Simulation summary

Calculations on NaNpRb2Se4 [P2/m, no. 10] with r2SCAN+rVV10 yield an electron density-of-states effective mass of 5.7 m0, a conduction band effective density of states N_c at 300 K of 3.4e+20 cm⁻³, a splitting between the lowest CB and the next like-spin CB of 0.04 eV, a hole effective mass m_h* of 4.0 m0, a m_dh* of 6.9 m0 and a hole effective density of states (Nv) at 300 K of 4.6e+20 cm⁻³.
Calculations on CdFO3Ta [P21/m, no. 11] with r²SCAN yield an electron density-of-states effective mass of 0.70 m0, a conduction band effective density of states N_c at 300 K of 1.5e+19 cm⁻³, an energy separation to the next conduction band of 0.61 eV, a hole effective mass m_h* of 7.0 m0, a m_dh* of 14 m0 and a hole effective density of states (Nv) at 300 K of 1.3e+21 cm⁻³.
With r2SCAN+rVV10, we obtain for Mg(CH2N5)2·4H2O [P-1, no. 2] an electron density-of-states effective mass of 6.5 m0, a conduction band effective density of states N_c at 300 K of 4.2e+20 cm⁻³, an energy separation to the next conduction band of 0.42 eV, a hole effective mass m_h* of 6.0 m0, a m_dh* of 8.5 m0 and a hole effective density of states (Nv) at 300 K of 6.2e+20 cm⁻³.
With r²SCAN, we obtain for AlC3Sc3 [Pnma, no. 62] an electron density-of-states effective mass of 0.49 m0, a conduction band effective density of states N_c at 300 K of 8.7e+18 cm⁻³, an energy separation to the next conduction band of 0.38 eV, a hole effective mass m_h* of 0.58 m0, a m_dh* of 2.1 m0 and a hole effective density of states (Nv) at 300 K of 7.6e+19 cm⁻³.
Calculations on Cs2NaTl3Cl6 [C2/m] with r2SCAN+rVV10 yield an electron density-of-states effective mass of 0.54 m0, a conduction band effective density of states N_c at 300 K of 1e+19 cm⁻³, an energy separation to the next conduction band of 0.84 eV, a hole effective mass m_h* of 3.3 m0, a m_dh* of 6.4 m0 and a hole effective density of states (Nv) at 300 K of 4e+20 cm⁻³.
Calculations on Ag2K2NpTe4 [C2/m, no. 12] with r2SCAN+rVV10 yield an electron density-of-states effective mass of 5.1 m0, a conduction band effective density of states N_c at 300 K of 2.9e+20 cm⁻³, a splitting between the lowest CB and the next like-spin CB of 0.01 eV, a hole effective mass m_h* of 0.93 m0, a m_dh* of 2.2 m0 and a hole effective density of states (Nv) at 300 K of 8.2e+19 cm⁻³.
With r²SCAN, we obtain for CrKNO9U [P21/c, no. 14] an electron density-of-states effective mass of 13 m0, a conduction band effective density of states N_c at 300 K of 1.2e+21 cm⁻³, an energy separation to the next conduction band of 0.00 eV, a hole effective mass m_h* of 8.2 m0, a m_dh* of 5.4 m0 and a hole effective density of states (Nv) at 300 K of 3.2e+20 cm⁻³.
With r2SCAN+rVV10, we obtain for O8PdRe2 [P-3, no. 147] an electron density-of-states effective mass of 11 m0, a conduction band effective density of states N_c at 300 K of 8.5e+20 cm⁻³, a splitting between the lowest CB and the next like-spin CB of 0.00 eV, a ΔE from CBM to opposite-spin CBM of 1.39 eV, a hole effective mass m_h* of 3.6 m0 and a m_dh* of 4.2 m0.
With r²SCAN, we obtain for Ga4O9Sr3 [P-1, no. 2] an electron density-of-states effective mass of 0.38 m0, a conduction band effective density of states N_c at 300 K of 6e+18 cm⁻³, an energy separation to the next conduction band of 1.91 eV, a hole effective mass m_h* of 15 m0, a m_dh* of 13 m0 and a hole effective density of states (Nv) at 300 K of 1.2e+21 cm⁻³.
Calculations on CrSeS [P63mc] with r2SCAN+rVV10 yield an electron density-of-states effective mass of 5.3 m0, a conduction band effective density of states N_c at 300 K of 3.1e+20 cm⁻³, a splitting between the lowest CB and the next like-spin CB of 0.00 eV, a hole effective mass m_h* of 1.8 m0, a m_dh* of 4.3 m0 and a hole effective density of states (Nv) at 300 K of 2.2e+20 cm⁻³.
With r2SCAN+rVV10, we obtain for C4H5AgN2 [P21/c, no. 14] an electron density-of-states effective mass of 3.9 m0, a conduction band effective density of states N_c at 300 K of 2e+20 cm⁻³, an energy separation to the next conduction band of 0.00 eV, a hole effective mass m_h* of 3.1 m0, a m_dh* of 3.5 m0 and a hole effective density of states (Nv) at 300 K of 1.6e+20 cm⁻³.
Calculations on Br12FeY7 [P-1, no. 2] with r2SCAN+rVV10 yield an electron density-of-states effective mass of 5.1 m0, a conduction band effective density of states N_c at 300 K of 2.9e+20 cm⁻³, a splitting between the lowest CB and the next like-spin CB of 0.00 eV, a ΔE from CBM to opposite-spin CBM of 0.03 eV, a hole effective mass m_h* of 2.3 m0 and a m_dh* of 1.7 m0.
Calculations on Cr2O15Ti6 [P-1, no. 2] with r2SCAN+U yield an electron density-of-states effective mass of 4.2 m0, a conduction band effective density of states N_c at 300 K of 2.2e+20 cm⁻³, a splitting between the lowest CB and the next like-spin CB of 0.00 eV, a hole effective mass m_h* of 26 m0, a m_dh* of 9.7 m0 and a hole effective density of states (Nv) at 300 K of 7.6e+20 cm⁻³.
Calculations on Ta2NiRuSn2 [I-42d] with r²SCAN yield an electron density-of-states effective mass of 1.2 m0, a conduction band effective density of states N_c at 300 K of 3.1e+19 cm⁻³, an energy separation to the next conduction band of 0.00 eV, a hole effective mass m_h* of 0.64 m0, a m_dh* of 0.59 m0 and a hole effective density of states (Nv) at 300 K of 1.1e+19 cm⁻³.
With r2SCAN+rVV10, we obtain for C20H10N4O2 [P-1, no. 2] an electron density-of-states effective mass of 3.8 m0, a conduction band effective density of states N_c at 300 K of 1.8e+20 cm⁻³, an energy separation to the next conduction band of 1.09 eV, a hole effective mass m_h* of 3.5 m0, a m_dh* of 3.5 m0 and a hole effective density of states (Nv) at 300 K of 1.6e+20 cm⁻³.
Calculations on Cl6TlU [C2/m, no. 12] with r2SCAN+rVV10 yield an electron density-of-states effective mass of 13 m0, a conduction band effective density of states N_c at 300 K of 1.2e+21 cm⁻³, a splitting between the lowest CB and the next like-spin CB of 0.00 eV, a m_dh* of 27 m0, a hole effective density of states (Nv) at 300 K of 3.6e+21 cm⁻³ and a separation of the two highest valence bands in the VBM spin channel of 0.71 eV.
With r2SCAN+rVV10, we obtain for Cl6IrKLi [P-31c, no. 163] an electron density-of-states effective mass of 8.2 m0, a conduction band effective density of states N_c at 300 K of 5.9e+20 cm⁻³, a splitting between the lowest CB and the next like-spin CB of 0.00 eV, a ΔE from CBM to opposite-spin CBM of 2.37 eV, a hole effective mass m_h* of 7.0 m0 and a m_dh* of 4.9 m0.
Calculations on C10H8O3 [P-1, no. 2] with r2SCAN+rVV10 yield an electron density-of-states effective mass of 6.7 m0, a conduction band effective density of states N_c at 300 K of 4.4e+20 cm⁻³, an energy separation to the next conduction band of 0.49 eV, a hole effective mass m_h* of 6.9 m0, a m_dh* of 6.3 m0 and a hole effective density of states (Nv) at 300 K of 4e+20 cm⁻³.